- Ba2TeO5 (space group C2/c, #15), hole transport: HSE06 with spin–orbit coupling (remark: The holes are so heavy that they may hop rather than move in bands, which the calculation assumes) max. power factor/τ (T = 300 K) 14 ×10¹⁰ W/(m K² s), max. power factor/τ (T = 600 K) 19 ×10¹⁰ W/(m K² s), max. power factor/τ (T = 900 K) 19 ×10¹⁰ W/(m K² s)
- AgTeSe3 (space group C2/m, #12), conduction electrons: HSE06 with spin–orbit coupling peak τ-scaled power factor σS²/τ at 300 K under the constraint abs(S) ≥ 100 μV K⁻¹ 4.4 ×10¹⁰ W/(m K² s)